Calculated properties

At the r²SCAN level, SrAgZn11 [C2/m] shows a resistivity × MFP, worst axis of 14.9 ×10⁻¹⁶ Ω m².

According to PET-OMAD-S+D3(BJ) (machine-learned potential), In7As5Sb2 [R3m, #160] has a ΔH_f of -0.07 eV per atom.

According to vdW-DF-cx, In2GeTe [I-42d, #122] (+0.8% biaxial strain in the (001) plane) has an E_strain of 0.685 meV/atom and an average in-plane stress (tensile positive) of 0.366 GPa.

At the r2SCAN with HSE06 band edges level, a V_Ge center in Ga2ZnGeN4 [I-42m, #121] (remark: further charges may be stable) shows a (+1/0) charge transition level above the VBM of 1.70 eV, a (+1/0) charge transition level below the CBM of 1.29 eV, a (0/-1) charge transition level above the VBM of 2.03 eV, a (0/-1) charge transition level below the CBM of 0.96 eV, a (-1/-2) charge transition level above the VBM of 2.49 eV and a (-1/-2) charge transition level below the CBM of 0.50 eV.

According to r2SCAN with spin–orbit coupling, MoCuTeO6 [P21212, #18] has a spin part of the magnetisation of 0.10 T.

According to r²SCAN, V3O8 [Cmmm, #65] has a ΔH_f of -2.16 eV per atom.

According to HSE, NdTbBr5 [P21/m] (remark: 4f levels left out) has a calculated smallest direct band-gap energy E_g,dir of 1.09 eV.

According to r²SCAN, Li8N2Se [I41md, #109] has a vibrational Helmholtz energy A_vib at 50 K of 69 meV/atom, a vibrational Helmholtz energy A_vib at 100 K of 67 meV/atom, a vibrational Helmholtz energy A_vib at 200 K of 60 meV/atom, a vibrational Helmholtz energy A_vib at 298 K of 45 meV/atom, a vibrational Helmholtz energy A_vib at 600 K of -36 meV/atom and a vibrational Helmholtz energy A_vib at 1000 K of -199 meV/atom.